Calculations on ordered K₀.₅Na₀.₅PbBr₃ (No. 146) with r²SCAN+rVV10 yield a unit cell volume (hexagonal axes) of 1052 Å³ and a number of atoms in the cell of 30.

With r²SCAN+D3(BJ), we obtain for AgSO3 (C2/m) a unit cell volume (Z = 4) of 307.2 Å³.

Calculations on ordered ScSe₀.₂S₀.₈ (No. 166) with r2SCAN meta-GGA yield a unit cell volume (hexagonal axes) of 545.7 Å³ and a number of atoms in the cell of 30.

With HSEsol, we obtain for CsRbPdS₂ (No. 44) a unit cell volume (Z = 2) of 268.7 Å³.